First-principles data

r²SCAN+rVV10 predicts that monoclinic Rb$_2$(SH)Br (P2$_1$/m, #11) has a unit cell volume (10 atoms) of 313.5 Å³.